Computed values

| crystal | space group | theory | interband ε_2 averaged over 800–2500 nm |
|---|---|---|---|
| Sc4AuSnN | Cmcm | DFT-r2SCAN | 23 |
| V4MnFe3 | P4/mmm | DFT-r2SCAN | 35 |
| Ir2ZnIn | P4/mmm | DFT-r2SCAN | 16 |
| La₂Pd₆Al | R3̄m, #166 | DFT-r2SCAN | 18 |
| Ni₃CuBe₂ | P4/mmm, #123 | DFT-r2SCAN | 38 |
| SnIrTe4 | C2/m | r2SCAN+rVV10 | 21 |
| Ti2Nb4Mo3 | P-3m1 | DFT-r2SCAN | 55 |
| ScAg₈Zn₄ | I4/mmm, #139 | DFT-r2SCAN | 49 |
| Ba2SiAsP | Pmmn | r2SCAN+rVV10 | 13 |
| Lu₆FeSb₂ | P6̄2m, #189 | DFT-r2SCAN | 28 |
| CaLa₂Mg₃ | P4/mmm, #123 | DFT-r2SCAN | 38 |
| Hf₂AlSn₃ | Amm2, #38 | DFT-r2SCAN | 31 |
| Sr₂Pd₃Bi₄ | Fmmm, #69 | r2SCAN+rVV10 | 31 |
| Y₈InS₄ | I4/m, #87 | r2SCAN+rVV10 | 31 |
| Sc₂Rh₅SnB₂ | P4/mbm, #127 | DFT-r2SCAN | 30 |
| KCuScSe3 | P21/m | r2SCAN+rVV10 | 4.9 |